Simulation summary

Ta3MoRu4Au4 in Imm2, no. 44 by MACE-MPA-0 (machine-learned potential) => bulk modulus 194 GPa
α-Rb2Te in Pnma, no. 62 by r2SCAN+rVV10 => electrons per atom (filled shells, Rb 4p) 6.0, band centre from the valence band top (filled shells, Rb 4p) -11.05 eV, electrons per atom (filled shells, Te 5s) 1.8, band centre from the valence band top (filled shells, Te 5s) -8.72 eV, electrons per atom (filled shells, Te 5p) 5.4, band centre from the valence band top (filled shells, Te 5p) -0.37 eV
monoclinic AlNbO4 in C2/m, at 600 K by r²SCAN => cubic forces at classical thermal displacements percent of harmonic 17, four phonon percent of heat carrying phonons scattering 7, tunnelling percent of conductivity 9
CuP2 in P21/c, no. 14, (111)-oriented surface by r²SCAN => surface energy 0.8 J/m2
YNbO4 in F-43m, no. 216 by HSE => Poisson's ratio (Hill average) 0.431, longitudinal speed of sound in a polycrystal 6.206 km/s, transverse speed of sound in a polycrystal 2.167 km/s, elastic Debye temperature 231.6 K
InGaS3 in Cmc21, no. 36, In_Ga center by r2SCAN+rVV10 with HSE06 band edges => transition level above valence band (+1/0) 0.10 eV, transition level below conduction band (+1/0) 2.67 eV
CsCuCl3 in P6122 by r2SCAN+U+rVV10 => mean Bader basin volume (Cs) 36.1 Å³, mean Bader basin volume (Cu) 10.5 Å³, mean Bader basin volume (Cl) 28.5 Å³
V2PdPt in Cmmm by r²SCAN => quadrupole coupling size (Pd) 40.8 MHz, highest NQR line (Pd) 11.6 MHz